First-principles data

Ta₅Mn₄Fe [P4/mmm] by DFT-HSE06 => unit cell volume (Z = 1) 142.3 Å³, volume per atom 14.23 Å³
LiLaSnP₂ [Pmmm] by DFT-PBEsol => volume of the conventional unit cell 102.2 Å³, number of formula units Z 1
InScN₂ [P3m1] by DFT-PBE => cell volume V (16 atoms) 243.5 Å³, volume per atom 15.22 Å³
Na₂CdZnSb₂ [Pmn2₁] by DFT-PBE => volume of the conventional unit cell 313.3 Å³, number of atoms in the cell 12
CsCl-type RhAl by DFT-r2SCAN => unit cell volume 26.46 Å³, number of formula units Z 1
LiBiHfTiO₆ [R3] by DFT (LDA) => volume of the conventional unit cell (hexagonal axes) 352.7 Å³, number of formula units Z 3
YRuRh₂C [P4/mmm] by r2SCAN+D3(BJ)-ATM => conventional cell volume 70.77 Å³, number of atoms in the cell 5, volume per atom 14.15 Å³
IrNi₁₁ [P-62m] by DFT-r2SCAN => cell volume 131.3 Å³, number of atoms in the cell 12
PtNi₂ [I4/mmm] by DFT-PBEsol => unit cell volume (Z = 2) 72.46 Å³
SnO₂ [P-3m1] by PBE+D3(BJ) => unit cell volume (3 atoms) 41.07 Å³
Sn₂HfGeAs₄ [Cm] by DFT-r2SCAN => volume of the unit cell (16 atoms) 465.7 Å³, volume per atom 29.10 Å³
TaMoC [P-3m1] by DFT-r2SCAN => unit cell volume 78.72 Å³, number of formula units Z 2
MoBiAs [Cmc2₁] by DFT-PBEsol => volume of the conventional unit cell (12 atoms) 245.6 Å³, volume per atom 20.47 Å³
SrMgPd₂Ga [I-4m2] by DFT-PBEsol => volume of the unit cell 204.2 Å³, number of formula units Z 2, volume per atom 20.42 Å³
In₂HfTaSi₂ [P-3m1] by DFT-PBE => unit cell volume (6 atoms) 112.0 Å³
MgAc₂ZrO₆ [R-3] by DFT-r2SCAN => unit cell volume (hexagonal axes, Z = 3) 412.8 Å³